We ran r2SCAN+rVV10 with HSE06 band edges on monoclinic HfO2(10-1) grown on SrGd2O4(001) (remark: 4f levels left out) and found that its valence offset (film less substrate) is 0.00 eV and its conduction offset (film less substrate) is 0.57 eV.
We ran r²SCAN on tetragonal TaNi4P2 (space group No. 136) and found that its plasma frequency is 2.78 eV, its rms Fermi velocity is 2.25 ×10⁵ m/s, its resistivity times mean free path is 16.2 ×10⁻¹⁶ Ω m², its lowest plasma frequency is 2.68 eV, its highest plasma frequency is 2.97 eV and its resistivity times mean free path along best axis is 15.1 ×10⁻¹⁶ Ω m².
When tetragonal CaIn6 (space group No. 125) is calculated with r²SCAN, the width of hyperbolic range is 0.00 eV and the mean interband ε2 from 800 to 2500 nm is 52.
When FeSO3·3H2O (space group P21/c) is calculated with r2SCAN+U+rVV10 shifted to the HSE06 gap, the refractive index at long wavelengths is 1.65, the electronic permittivity is 2.73, the refractive index at 589 nm is 1.67, the birefringence at long wavelengths is 0.026, the birefringence at 589 nm is 0.027 and the Abbe number is 48.
We ran HSE on a (0 1 0)-oriented surface of monoclinic ordered Sr0.75Ca0.25SnO3 (space group No. 6) (2 O termination above 2 Sn, from the bulk band edges) and found that its surface ionization energy is 7.0 eV.
We ran r²SCAN on orthorhombic TbAl (space group No. 57) and found that its absorption of a small sphere in water (400 to 700 nm) is 17 μm²/μm³ and its absorption of a small sphere in water (700 to 1350 nm) is 4.6 μm²/μm³.
We ran r²SCAN on tetragonal Ti3MoCo2 (space group No. 123) and found that its field gradient Vzz (Mo) is 5.77 ×10²¹ V/m², its field gradient's asymmetry (Mo) is 0.00, its quadrupole coupling size (Mo) is 3.07 MHz, its highest NQR line (Mo) is 0.921 MHz, its field gradient Vzz (Co) is -2.68 ×10²¹ V/m² and its field gradient's asymmetry (Co) is 0.00.
We ran r²SCAN on trigonal LaNb7O19 (space group No. 150) and found that its distance to the next valence band is 0.00 eV.
We ran r²SCAN on hexagonal PuNiGa (space group No. 189) and found that its electrons per atom (filled shells, Pu 6d) is 2.6, its band centre from the Fermi level (filled shells, Pu 6d) is -2.85 eV, its electrons per atom (filled shells, Pu 5f) is 5.3, its band centre from the Fermi level (filled shells, Pu 5f) is -1.28 eV, its electrons per atom (filled shells, Ni 3d) is 8.8 and its band centre from the Fermi level (filled shells, Ni 3d) is -2.21 eV.
We ran r²SCAN on a substitutionally disordered alloy of TixCe1−xO2 (x = 0.925) (space group No. 61) and found that its mixing energy is 38.8 meV/atom, its interaction parameter is 1.679 eV per shared site, its density is 4.33 g/cm³ and its volume above Vegard's law is 1.7 %.
When YNi2Al3 (space group P6/mmm) is calculated with r²SCAN (remark: metallic, and in good metals electrons carry most of the heat), the bulk over shear modulus is 1.45, the longitudinal sound speed is 6.82 km/s, the transverse sound speed is 4.09 km/s, the mean sound speed is 4.52 km/s, the Debye temperature is 538 K and the minimum lattice thermal conductivity is 1.3 W/(m K).
We ran r2SCAN+U on SnV3O8 (space group Cm) and found that its electron mass (at 2° from the normal to the ab plane) is 3.0 m_e, its electron mass (along b) is 3.9 m_e and its electron mass (at 2° from a) is 19 m_e.
We ran r²SCAN on orthorhombic CaLaCuSeS2 (space group No. 63) and found that its mean Bader charge (Ca) is 1.55 e, its mean Bader charge (La) is 1.86 e, its mean Bader charge (Cu) is 0.33 e, its mean Bader charge (Se) is -1.20 e and its mean Bader charge (S) is -1.27 e.
When tetragonal Ti2Cu2Au (space group No. 127) is calculated with r²SCAN, the electrons per atom (filled shells, Ti 3d) is 3.0, the band centre from the Fermi level (filled shells, Ti 3d) is -1.88 eV, the electrons per atom (filled shells, Cu 3d) is 9.6, the band centre from the Fermi level (filled shells, Cu 3d) is -3.77 eV, the electrons per atom (filled shells, Au 5d) is 9.6 and the band centre from the Fermi level (filled shells, Au 5d) is -5.17 eV.
We ran DD-RSH-CAM on interstitial H in Sr2TaN3 (space group Cmc21) and found that its transition level above valence band (+1/-1) is 2.71 eV and its transition level below conduction band (+1/-1) is 1.17 eV.
When a (0 1 1)-oriented surface of monoclinic Ba2P2S6 (barium hexathiohypodiphosphate) (space group No. 14) (BaS termination above S) is calculated with r2SCAN+rVV10, the calculated gap at face is 3.55 eV.
When tetragonal PdIn2 (space group No. 123) is calculated with r²SCAN, the resistivity from phonons at 300 K (in the basal plane) is 12.50 μΩ cm, the resistivity from phonons at 300 K (along c) is 8.790 μΩ cm, the electron-phonon coupling constant λ is 0.436 and the electrons' mean free path at 300 K is 10.39 nm.
When a Hg monovacancy (VHg) in trigonal ordered Hg0.5Cd0.5Te (space group No. 156) is calculated with HSE (remark: further charges may be stable), the transition level above valence band (+2/0) is 0.03 eV, the transition level below conduction band (+2/0) is 0.59 eV, the transition level above valence band (0/-2) is 0.40 eV and the transition level below conduction band (0/-2) is 0.21 eV.
We ran HSE on Li replacing Cd (LiCd) in tetragonal ordered Mg0.25Cd0.5Zn0.25Te (space group No. 82) (2c lattice site at (0, 0.5, 0.25) in reduced coordinates) and found that its transition level above valence band (0/-1) is 0.10 eV and its transition level below conduction band (0/-1) is 2.04 eV.
We ran r²SCAN on monoclinic ordered Ba0.5Sr0.5Au2AgZn2 (space group No. 12) (external pressure of 3 GPa) and found that its volume is 21 Å³/atom.
When p-type conduction in elpasolite Cs2NaYBr6 (space group No. 225) is calculated with HSE06 + spin-orbit coupling, the Seebeck coefficient at 300 K (doping 1e+18 per cm³) is 645 μV/K, the Seebeck coefficient at 300 K (doping 1e+19 per cm³) is 448 μV/K, the Seebeck coefficient at 300 K (doping 1e+20 per cm³) is 259 μV/K and the Seebeck coefficient at 300 K (doping 1e+21 per cm³) is 108 μV/K.
When a (10-11)-oriented surface of rhombohedral Ca4Pt2Pd (space group No. 166) (thickness t = 8.3 Å) is calculated with DFT-LDA (remark: doubtful: it includes the strain energy of another functional's geometry), the surface energy is 1.0 J/m2.
When NiPt2Te6 (space group C2/m) is calculated with HSE, the calculated band gap is 0.0 eV.
When Li replacing Sr (LiSr) in monoclinic Sr5Ga6O14 (space group No. 14) (Wyck. 4e, frac. coords 0.16 0.09 0.47, defect's lowest-energy growth limit) is calculated with r2SCAN with HSE06 band edges (remark: further charges may be stable), the formation energy with Fermi level in mid gap is 0.03 eV.
We ran DFT-LDA on tetragonal ScCoFeGe2 (space group No. 119) and found that its lowest optical phonon at the zone centre (negative if imaginary) is 147.3 cm⁻¹.
When Pb4SnF10 (space group R-3m) is calculated with r²SCAN, the mean electron mass is 0.76 m_e.
We ran r2SCAN+U on monoclinic CaMoF6 (space group No. 12) and found that its quadrupole coupling size (Mo) is 9.08 MHz and its highest NQR line (Mo) is 2.72 MHz.
We ran r²SCAN on Y3HfZr2N6 (space group C2/m) and found that its mean Bader charge (Y) is 1.81 e, its mean Bader charge (Hf) is 2.22 e, its mean Bader charge (Zr) is 2.10 e and its mean Bader charge (N) is -1.97 e.
When tetragonal CuIn5 (space group No. 123) is calculated with r²SCAN, the electrons per atom (filled shells, Cu 3d) is 9.7, the band centre from the Fermi level (filled shells, Cu 3d) is -3.31 eV, the electrons per atom (filled shells, In 5s) is 1.3, the band centre from the Fermi level (filled shells, In 5s) is -4.76 eV, the electrons per atom (filled shells, In 5p) is 1.8 and the band centre from the Fermi level (filled shells, In 5p) is -3.65 eV.
When a (0 1 0)-oriented surface of monoclinic ordered Hg0.4Zn0.6S0.8Se0.2 (space group No. 8) (thickness t = 5.9 Å) is calculated with PET-MAD-S 1.6+D3(BJ) (machine-learned potential), the surface energy is 0.5 J/m2.
We ran r²SCAN on tetragonal Hf5BN4 (space group No. 87) (external pressure of 3 GPa) and found that its change in volume is -1.144 %.
When monoclinic RbHSO4 (rubidium bisulfate) (space group No. 14) is calculated with r²SCAN, the mean Bader basin volume (Rb) is 26.4 Å³, the mean Bader basin volume (H) is 1.4 Å³, the mean Bader basin volume (S) is 3.7 Å³ and the mean Bader basin volume (O) is 17.6 Å³.